First-principles data

Nd2Co(SO4)2(TeO3)2 [P-1] was studied in r2SCAN+U, where its mean onsite force constant of the neodymium atoms equals 208 N/m, its mean onsite force constant of the cobalt atoms equals 187 N/m, its mean onsite force constant of the tellurium atoms equals 489 N/m, its mean onsite force constant of the sulfur atoms equals 1226 N/m and its mean onsite force constant of the oxygen atoms equals 297 N/m.
Within r2SCAN+rVV10, ZnSe(110) on a Sc2Se3(001) substrate is found to have a work of separation per unit area of 1.00 J/m2, a minimum distance across the interface d_min of 2.43 Å and a dipole-induced potential shift at the interface of 0.329 eV.